Compound & Symmetry & Theory & Result \\
\hline
ScCuIn2 & I4/mmm, tetragonal & r²SCAN & absolute value of the nuclear quadrupole coupling constant of copper 0.641 MHz; maximum copper nuclear quadrupole resonance (NQR) frequency 0.320 MHz \\
Cs2Pb(NO3)2Cl2 & I41/amd & r²SCAN & absolute value of the nuclear quadrupole coupling constant of chlorine 16.3 MHz; maximum chlorine nuclear quadrupole resonance (NQR) frequency 8.29 MHz \\
Pt2NiIn & I4/mmm, tetragonal & r²SCAN & absolute value of the nuclear quadrupole coupling constant of indium 81.3 MHz; maximum indium nuclear quadrupole resonance (NQR) frequency 13.2 MHz \\
C19H15NO3S & P-1, triclinic & r2SCAN+rVV10 & absolute value of the nuclear quadrupole coupling constant of sulfur 48.2 MHz; maximum sulfur nuclear quadrupole resonance (NQR) frequency 25.5 MHz \\
Sc2HfCo2 & C2/c, monoclinic & r²SCAN & absolute value of the nuclear quadrupole coupling constant of hafnium 1870 MHz; maximum hafnium nuclear quadrupole resonance (NQR) frequency 383 MHz; principal EFG component Vzz at the Co site 2.24 ×10²¹ V/m²; EFG asymmetry parameter η at the Co site 0.23; absolute value of the nuclear quadrupole coupling constant of cobalt 22.7 MHz; maximum cobalt nuclear quadrupole resonance (NQR) frequency 4.84 MHz \\
KNbI3Cl3 & R3m, rhombohedral & r2SCAN+rVV10 & absolute value of the nuclear quadrupole coupling constant of niobium 0.134 MHz; maximum niobium nuclear quadrupole resonance (NQR) frequency 0.022 MHz; principal EFG component Vzz at the I site 27.6 ×10²¹ V/m²; EFG asymmetry parameter η at the I site 0.31; absolute value of the nuclear quadrupole coupling constant of iodine 460 MHz; maximum iodine nuclear quadrupole resonance (NQR) frequency 135 MHz \\
C5H3NO3S & Pna21 & r2SCAN+rVV10 & absolute value of the nuclear quadrupole coupling constant of sulfur 27.2 MHz; maximum sulfur nuclear quadrupole resonance (NQR) frequency 14.2 MHz \\
Mg14ZrMn & Amm2, orthorhombic & r²SCAN & absolute value of the nuclear quadrupole coupling constant of manganese 39.7 MHz; maximum manganese nuclear quadrupole resonance (NQR) frequency 11.8 MHz \\
RbCaYBr6 & P-31c, trigonal & r2SCAN+rVV10 & absolute value of the nuclear quadrupole coupling constant of calcium 0.076 MHz; maximum calcium nuclear quadrupole resonance (NQR) frequency 0.016 MHz; principal EFG component Vzz at the Y site -0.61 ×10²¹ V/m²; EFG asymmetry parameter η at the Y site 0.00; principal EFG component Vzz at the Br site -7.18 ×10²¹ V/m²; EFG asymmetry parameter η at the Br site 0.89 \\
NaMgIrO4 & Imma, orthorhombic & r²SCAN & absolute value of the nuclear quadrupole coupling constant of magnesium 6.71 MHz; maximum magnesium nuclear quadrupole resonance (NQR) frequency 1.94 MHz \\
YbSnTeO6 & P312, trigonal & r²SCAN & absolute value of the nuclear quadrupole coupling constant of oxygen 6.08 MHz; maximum oxygen nuclear quadrupole resonance (NQR) frequency 1.63 MHz \\
Ba2SnBiSb & Pmmn & r2SCAN+rVV10 & absolute value of the nuclear quadrupole coupling constant of antimony 466 MHz; maximum antimony nuclear quadrupole resonance (NQR) frequency 134 MHz \\